Computed values

* Li2Tl2Sn7Se9 in Imm2, orthorhombic: r2SCAN+rVV10 density ρ 6.20 g cm⁻³, decomposition energy (negative if stable) 46 meV/atom, cohesive energy per atom 3.39 eV atom⁻¹, total DOS at the Fermi energy 0.00 per eV per atom